Computed values

compound, symmetry, theory, result
Zr3NbZn2, P4/mmm, r²SCAN, ρλ along the worst axis 25.7 ×10⁻¹⁶ Ω m²
orthorhombic Zr4TiGa3 intermetallic, Pmm2, r²SCAN, ρλ along the worst axis 43.5 ×10⁻¹⁶ Ω m²
triclinic rhodium vanadium sulfide (RhV4S8), P-1, r²SCAN, ρλ along the worst axis 461 ×10⁻¹⁶ Ω m²
Ba2AgAu2, P4/mbm, r²SCAN, ρλ along the worst axis 29.9 ×10⁻¹⁶ Ω m²
orthorhombic Sc2NbRu3 intermetallic, Cmmm, r²SCAN, ρλ along the worst axis 17.4 ×10⁻¹⁶ Ω m²
orthorhombic Y3PdCu2 intermetallic, Cmmm, r²SCAN, ρλ along the worst axis 15.8 ×10⁻¹⁶ Ω m²
monoclinic P2SnTe3Y6, C2/m, r²SCAN+rVV10, ρλ along the worst axis 45.3 ×10⁻¹⁶ Ω m²
orthorhombic Ba2Pd2Cu intermetallic, Immm, r²SCAN, ρλ along the worst axis 43.9 ×10⁻¹⁶ Ω m²
Chevrel-type CdMo6Se8, -, r²SCAN, ρλ along the worst axis 49.9 ×10⁻¹⁶ Ω m²
Fe2Pt, P63/mmc, r²SCAN, ρλ along the worst axis 15.1 ×10⁻¹⁶ Ω m²; charge-current spin polarization Pj 73 %
monoclinic Hf5Co2 intermetallic, C2/c, r²SCAN, ρλ along the worst axis 45.2 ×10⁻¹⁶ Ω m²
orthorhombic manganese iron silicide (MnFeSi), Pnma, r²SCAN, ρλ along the worst axis 25.8 ×10⁻¹⁶ Ω m²; charge-current spin polarization Pj 42 %
Na3Mn2ZrSe6, C2/m, r²SCAN, ρλ along the worst axis 212 ×10⁻¹⁶ Ω m²; charge-current spin polarization Pj 100 %
rhombohedral LaV2Fe9 intermetallic, R-3m, r²SCAN, ρλ along the worst axis 21.8 ×10⁻¹⁶ Ω m²; charge-current spin polarization Pj 59 %
monoclinic Ag6Au2In intermetallic, C2/c, r²SCAN, ρλ along the worst axis 15.2 ×10⁻¹⁶ Ω m²
tetragonal Ca2GeRh4Sb3, P-4m2, r²SCAN, ρλ along the worst axis 46.4 ×10⁻¹⁶ Ω m²
NiPtNbO6, P42nm, r²SCAN+U, ρλ along the worst axis 83.0 ×10⁻¹⁶ Ω m²; charge-current spin polarization Pj -69 %
CaIr5P2, Immm, r²SCAN, ρλ along the worst axis 23.3 ×10⁻¹⁶ Ω m²
tetragonal LaRhPdGa2 intermetallic, P4/nmm, r²SCAN, ρλ along the worst axis 28.5 ×10⁻¹⁶ Ω m²
monoclinic La3Zn4Al2 intermetallic, C2/m, r²SCAN, ρλ along the worst axis 32.3 ×10⁻¹⁶ Ω m²; charge-current spin polarization Pj 25 %
KRh2P2, I4/mmm, r²SCAN, ρλ along the worst axis 324 ×10⁻¹⁶ Ω m²
trigonal lanthanum palladium silicide (La2Pd6Si), P-3m1, r²SCAN, ρλ along the worst axis 26.4 ×10⁻¹⁶ Ω m²
Mg3ZnGa12, P4/mmm, r²SCAN, ρλ along the worst axis 11.3 ×10⁻¹⁶ Ω m²
orthorhombic ScAg6Zn5 intermetallic, Cmmm, r²SCAN, ρλ along the worst axis 17.7 ×10⁻¹⁶ Ω m²